Simulation summary

| crystal | symmetry | case | method | result |
|---|---|---|---|---|
| LiSiB6 | Cmce | (010) surface, ending in Li over Si | DFT-r2SCAN | surface energy 2.4 J/m² |
| Bi$_2$InBa$_2$ | Cmc2$_1$ | - | r2SCAN+rVV10 | states at the Fermi level per eV per atom of its element (Ba 5d) 0.23; states at the Fermi level per eV per atom of its element (In 5s) 0.33; states at the Fermi level per eV per atom of its element (In 5p) 0.21; states at the Fermi level per eV per atom of its element (Bi 6s) 0.040; states at the Fermi level per eV per atom of its element (Bi 6p) 0.33 |
| LiK$_2$GeBr$_5$ | Cmc2$_1$ | - | r2SCAN+rVV10 | nearest neighbours (Li–Br) 2.43 Å; nearest neighbours (Ge–Br) 2.64 Å; nearest neighbours (K–Br) 3.18 Å |
| NiPd2Te2 | Ibam | - | r2SCAN+rVV10 | shear modulus 28 GPa; Young's modulus 78 GPa |